DFT results

When CdS$_2$ in P$\bar{4}$2$_1$m is calculated with DFT (r2SCAN), the conventional cell volume is 134.4 Å³, the number of atoms in the cell is 6 and the volume per atom is 22.40 Å³.
When titanium orthosilicate in Cmmm is calculated with SevenNet-l3i5 (machine-learned potential), the unit cell volume (12 atoms) is 112.0 Å³ and the volume per atom is 9.334 Å³.
When BiCu3O4 in Pm-3n is calculated with DFT (r2SCAN), the unit cell volume (16 atoms) is 185.0 Å³.
We ran DFT (r2SCAN) on Co4P4Se3S in R3 and found that its unit cell volume (hexagonal axes) is 510.6 Å³ and its number of formula units Z is 3.